* NaLi3Cu4S4 (C2/m): PBEsol cell volume V (24 atoms) 363.9 Å³
* Pb₅S₂I₆ (C2/m, no. 12): r²SCAN+D4 volume of the conventional unit cell 950.6 Å³, number of formula units Z 2